Simulation summary

Ag2GeTe3 [Cmc2_1] by HSE06+D3 -> net magnetic moment 0.00 μB/formula unit